When MgScTi2N in P4/mmm is calculated with PET-MAD-S 1.6 (machine-learned potential), the minimum optical phonon frequency ω_min at the Γ point (imaginary modes negative) is 213.5 1/cm. We ran r2SCAN meta-GGA on the (10-11) surface of yttrium gallium antimonide (Y10Ga3Sb3) in P-62m, no. 189 (outermost layer half a layer of YGa, subsurface YSb) and found that its vacuum work function is 3.2 eV. We ran strained cells' levels (r²SCAN, without spin-orbit coupling) on chalcopyrite CuGaTe2 in I-42d and found that its DP constant for holes is 2.3 eV. We ran r²SCAN shifted to the HSE06 gap on Pr(OH)3 in P63/m, no. 176 (remark: 4f levels left out) and found that its direct absorption onset at α = 1 μm⁻¹ is 5.45 eV, its theoretical offset of the absorption onset above the band gap is 0.06 eV, its direct absorption onset at α = 10 μm⁻¹ is 6.51 eV, its absorption coefficient at 589 nm from direct transitions is 0.00 per μm and its ideal solar cell efficiency for a 0.5 μm thick absorber with direct absorption only is 0.0 %. When the Zr-Fe compound ZrFe in Pm-3m, no. 221 is calculated with r2SCAN meta-GGA, the net spin moment is 0.0 μ_B/atom. We ran SevenNet-l3i5 (machine-learned potential) on BeH2 in I-42d and found that its E_f is 0.0 eV per atom. Experimentally, BeH2 (amorphous) has a formation enthalpy of -19 kJ/mol. We ran r2SCAN meta-GGA on the Ba-Au-Zn-Al compound Ba2Au3Zn4Al in P-4m2, no. 115 and found that its ε2^inter(0.5 eV) is 80, its ε2^inter(0.75 eV) is 44, its ε2^inter(1 eV) is 35, its ε2^inter(1.25 eV) is 31, its ε2^inter(1.5 eV) is 26 and its ε2^inter(2 eV) is 17. We ran r²SCAN with HSE06 band edges on Si (110) with a VPd3 overlayer (remark: this method failed its lab check) and found that its n-type SBH is 0.57 eV and its p-type SBH is 0.55 eV. When potassium lanthanum scandium sulfide (K3La2ScS6) in C2/m, no. 12 is calculated with HSE06 hybrid DFT, the theoretical smallest valence-to-conduction band separation at the same k-point is 3.50 eV and the theoretical band gap including spin-orbit coupling is 3.23 eV. When yttrium copper indium sulfide (Y2CuInS4) in Cmcm, no. 63 is calculated with r2SCAN meta-GGA, the average on-site force constant of Y is 128 N/m, the average on-site force constant of Cu is 62 N/m, the average on-site force constant of In is 21 N/m and the average on-site force constant of S is 104 N/m. When the (110) surface of ordered AcHg0.5Zn0.5 in Fm-3m, no. 225 is calculated with RPBE, the E_ads(H) from RPBE is -0.304 eV, the ΔE_ads(CO) at the RPBE level is -0.75 eV and the ΔE(*H) − ΔE(*CO) (GGA-RPBE) is 0.45 eV. When the Rh-Au-Zn compound Rh2Au2Zn3 in R-3m, no. 166 is calculated with r2SCAN meta-GGA, the L* (CIELAB colour) is 81, the a* is 1, the b* is 1 and the CIELAB chroma is 2. When barium ruthenium oxide (Ba4Ru3O10) in Cmce, no. 64 is calculated with r2SCAN meta-GGA, the E_f is -2.2 eV per atom. When neodymium nickel carbide (NdNiC2) in Amm2, no. 38 is calculated with r2SCAN meta-GGA, the E_f is -0.4 eV per atom. When MoPt2GeSi2 in Pmc21, no. 26 is calculated with r2SCAN meta-GGA, the orbital-resolved DOS at EF for Mo 4d (eV⁻¹ per Mo atom) is 0.45, the orbital-resolved DOS at EF for Pt 5d (eV⁻¹ per Pt atom) is 0.13, the orbital-resolved DOS at EF for Ge 4s (eV⁻¹ per Ge atom) is 0.031, the orbital-resolved DOS at EF for Ge 4p (eV⁻¹ per Ge atom) is 0.10 and the orbital-resolved DOS at EF for Si 3p (eV⁻¹ per Si atom) is 0.12. We ran r2SCAN meta-GGA on MgGa2TeO6 in C2/c and found that its ⟨q_Bader⟩(Mg) is 1.77 e, its ⟨q_Bader⟩(Ga) is 1.95 e, its ⟨q_Bader⟩(Te) is 2.43 e and its ⟨q_Bader⟩(O) is -1.35 e.